Formula  Symmetry  System  Functional  Remark  Result
Sr16V12O39  P1  -  r²SCAN+U  -  elastic constant C45 0.0 GPa; elastic constant C46 -0.1 GPa; elastic constant C56 -0.1 GPa
orthorhombic Cr4N  Cmmm, #65  -  HISS  doubtful: it relaxed to a cell whose proportions differ from the given one's by over 8%  mean density of states in a window of roughly ±0.2 eV centred on E_F 0.535 states/eV per atom
orthorhombic BeO4Zn3  Pmn2_1, #31  at 300 K  r2SCAN meta-GGA  -  50% quantile of the κ_L-weighted phonon frequency distribution 69 1/cm; 90% quantile of the κ_L-weighted phonon frequency distribution 143 1/cm
hexagonal InMo3Se3  P6_3/m, #176  -  HSE06+SOC  -  σ/τ at zero doping and T = 300 K 64 ×10¹⁸ per Ω m s; σ/τ at zero doping and T = 600 K 73 ×10¹⁸ per Ω m s; σ/τ at zero doping and T = 900 K 74 ×10¹⁸ per Ω m s